At the r2SCAN level, Cr9CoB6 (space group I4/m) shows a distance to the convex hull of 44 meV/atom, a cohesive energy of 4.85 eV/atom, an electronic density of states at the Fermi level N(E_F) of 0.54 per eV per atom, a bare linear specific-heat coefficient γ_b of 20.3 mJ/(mol K²) and a D_calc of 6.72 g/cm^3.
According to r2SCAN, calcium lanthanum platinum oxide (Ca2LaPtO6) (space group P21/c) has a distance to the convex hull of 111 meV/atom, a cohesive energy of 5.47 eV/atom, an electronic density of states at the Fermi level N(E_F) of 0.33 per eV per atom, a bare linear specific-heat coefficient γ_b of 7.8 mJ/(mol K²), a D_calc of 6.17 g/cm^3 and a formation energy with SOC of -2.411 eV/atom.
According to r2SCAN, intermetallic Sr2Ag5Zn4 (space group Fmmm) has a distance to the convex hull of 39 meV/atom, a cohesive energy of 2.36 eV/atom, an electronic density of states at the Fermi level N(E_F) of 0.36 per eV per atom, a bare linear specific-heat coefficient γ_b of 9.3 mJ/(mol K²) and a D_calc of 6.91 g/cm^3.
At the r2SCAN level, titanium vanadium antimonide (TiV2Sb) (space group P42/mmc) shows a distance to the convex hull of 39 meV/atom, a cohesive energy of 4.45 eV/atom, an electronic density of states at the Fermi level N(E_F) of 0.70 per eV per atom, a bare linear specific-heat coefficient γ_b of 6.64 mJ/(mol K²), a D_calc of 6.99 g/cm^3 and a formation energy with SOC of -0.305 eV/atom.
According to r2SCAN, intermetallic Ca3Cu2Zn9 (space group Immm) has a distance to the convex hull of 27 meV/atom, a cohesive energy of 2.19 eV/atom, an electronic density of states at the Fermi level N(E_F) of 0.37 per eV per atom, a bare linear specific-heat coefficient γ_b of 12.3 mJ/(mol K²) and a D_calc of 5.62 g/cm^3.
According to r2SCAN, La4Ge2As (space group I-42d) has a distance to the convex hull of 14 meV/atom, a cohesive energy of 4.93 eV/atom, an electronic density of states at the Fermi level N(E_F) of 0.87 per eV per atom, a bare linear specific-heat coefficient γ_b of 14.28 mJ/(mol K²) and a D_calc of 6.33 g/cm^3.
At the r2SCAN level, La6RhIr2Pt (space group R3) shows a distance to the convex hull of 35 meV/atom, a cohesive energy of 5.69 eV/atom, an electronic density of states at the Fermi level N(E_F) of 0.65 per eV per atom, a bare linear specific-heat coefficient γ_b of 15.2 mJ/(mol K²), a D_calc of 8.28 g/cm^3 and a formation energy with SOC of -0.762 eV/atom.
At the r2SCAN level, intermetallic La2MgIn9 (space group P4/mmm) shows a distance to the convex hull of 18 meV/atom, a cohesive energy of 3.01 eV/atom, an electronic density of states at the Fermi level N(E_F) of 0.48 per eV per atom, a bare linear specific-heat coefficient γ_b of 13.7 mJ/(mol K²) and a D_calc of 7.07 g/cm^3.
At the r2SCAN level, La3Ir2Si3 (space group Cmcm) shows a distance to the convex hull of 92 meV/atom, a cohesive energy of 5.94 eV/atom, an electronic density of states at the Fermi level N(E_F) of 0.66 per eV per atom, a bare linear specific-heat coefficient γ_b of 12.48 mJ/(mol K²), a D_calc of 8.20 g/cm^3 and a formation energy with SOC of -0.937 eV/atom.
According to r2SCAN+rVV10, mercury chloride (Hg2Cl5) (space group C2/c) has a distance to the convex hull of 69 meV/atom, a cohesive energy of 1.83 eV/atom, an electronic density of states at the Fermi level N(E_F) of 0.11 per eV per atom, a bare linear specific-heat coefficient γ_b of 1.82 mJ/(mol K²), a D_calc of 4.86 g/cm^3 and a formation energy with SOC of -0.683 eV/atom.
According to r2SCAN, lanthanum cobalt gallium nitride (LaCoGaN) (space group P4/nmm) has a distance to the convex hull of 69 meV/atom, a cohesive energy of 4.89 eV/atom, an electronic density of states at the Fermi level N(E_F) of 0.38 per eV per atom, a bare linear specific-heat coefficient γ_b of 3.56 mJ/(mol K²) and a D_calc of 7.23 g/cm^3.
According to r2SCAN, intermetallic BaMg2Cu2 (space group C2/m) has a distance to the convex hull of 57 meV/atom, a cohesive energy of 2.70 eV/atom, an electronic density of states at the Fermi level N(E_F) of 0.60 per eV per atom, a bare linear specific-heat coefficient γ_b of 7.10 mJ/(mol K²) and a D_calc of 4.21 g/cm^3.
According to r2SCAN, intermetallic CoRu3Ga4 (space group P4/mmm) has a distance to the convex hull of 43 meV/atom, a cohesive energy of 4.66 eV/atom, an electronic density of states at the Fermi level N(E_F) of 0.75 per eV per atom, a bare linear specific-heat coefficient γ_b of 14.08 mJ/(mol K²) and a D_calc of 10.17 g/cm^3.
According to r2SCAN, Ti2MoGe2 (space group P4/mbm) has a distance to the convex hull of 0.0 meV/atom, a cohesive energy of 5.14 eV/atom, an electronic density of states at the Fermi level N(E_F) of 0.32 per eV per atom, a bare linear specific-heat coefficient γ_b of 3.80 mJ/(mol K²) and a D_calc of 7.19 g/cm^3.
According to r2SCAN, intermetallic Ba5Ag6 (space group Cmmm) has a distance to the convex hull of 10 meV/atom, a cohesive energy of 2.75 eV/atom, an electronic density of states at the Fermi level N(E_F) of 0.61 per eV per atom, a bare linear specific-heat coefficient γ_b of 15.8 mJ/(mol K²) and a D_calc of 5.78 g/cm^3.
According to r2SCAN, intermetallic Ti4PdAl5 (space group P4/mmm) has a distance to the convex hull of 16 meV/atom, a cohesive energy of 4.62 eV/atom, an electronic density of states at the Fermi level N(E_F) of 0.64 per eV per atom, a bare linear specific-heat coefficient γ_b of 15.1 mJ/(mol K²) and a D_calc of 4.57 g/cm^3.